Ba$_{13}$Bi$_{11}$O$_{36}$ (P-1); r2SCAN; unit cell volume (60 atoms): 1004 Å³
CaHf$_{4}$N$_{6}$ (Cmcm); HSE06; unit cell volume: 557.0 Å³; number of formula units Z: 4
MgCu$_{2}$O$_{3}$ (Pmmn); MACE-MPA-0 (machine-learned potential); unit cell volume: 124.6 Å³; number of atoms in the cell: 12
K$_{2}$WSe$_{4}$ (Pnma); r2SCAN+rVV10; volume of the conventional unit cell: 862.4 Å³; number of atoms in the cell: 28; volume per atom: 30.80 Å³
AuMn2N (No. 166); PBEsol; unit cell volume (hexagonal axes, Z = 3): 136.9 Å³
WC-type TaN; MS2; unit-cell volume: 21.34 Å³; number of formula units Z: 1
Ga$_{3}$P$_{2}$N (Cc); PET-MAD-S 1.6 (machine-learned potential); unit cell volume (Z = 4): 403.0 Å³
LaYO$_{3}$ (P3m1); PBE; conventional cell volume (Z = 1): 76.16 Å³
Ba$_{2}$CrH$_{6}$ (Fm-3m); r2SCAN; cell volume: 524.2 Å³; number of formula units Z: 4
VTi$_{3}$Si$_{2}$Ge$_{2}$ (Pm); PBE; cell volume V: 122.4 Å³; number of atoms in the cell: 8
Pt$_{2}$IrIn (P4/mmm); MACE-MPA-0 (machine-learned potential); unit-cell volume (4 atoms): 65.01 Å³
GaInZr2N4 (Cmmm); PBEsol; unit cell volume: 189.0 Å³; number of formula units Z: 2